Computed values

Within r2SCAN, tetragonal In5GaTe8 [I-4, No. 82] (-3% uniaxial deformation along [001]) is found to have a ⟨ε_⊥⟩ of 0.946 %. tetragonal RhPt2Sn [P4/mmm, No. 123] (-2.4% uniaxial deformation along [110]) was studied in r2SCAN, where its ⟨ε_⊥⟩ equals 0.729 %. Within PBEsol, tetragonal Gd3S2F4 [I4/mmm, No. 139] (+3% uniaxial deformation along [001]) is found to have a ⟨ε_⊥⟩ of -0.762 %.